Simulation summary

Task: estimate the Boltzmann equation in r²SCAN+U, with Sm's mass set to 45 result for orthorhombic SmCrO3 (temperature: 300, mass of: Sm, mass: 45.0) (remark: without scattering by spins).
Answer: average lattice thermal conductivity at 300 K (BTE, r2SCAN+U) with the atomic mass of one element changed 11.24 W/m-K, κ_L along the highest-κ_L direction with one element's mass modified (BTE, r²SCAN+U, 300 K) 11.67 W/m-K, lattice thermal conductivity along the least conductive direction at 300 K (BTE, r2SCAN+U, atomic mass of one element modified) 10.58 W/m-K, r²SCAN+U Boltzmann-transport phonon thermal conductivity anisotropy factor (maximum/minimum) at 300 K with one element's atomic mass altered 1.10, average κ_L without isotope scattering at 300 K (r2SCAN+U BTE, one element's mass changed) 11.35 W/m-K and κ_lat(300 K) along the a axis from the BTE with r2SCAN+U force constants and mass substitution on one element 10.58 W/m-K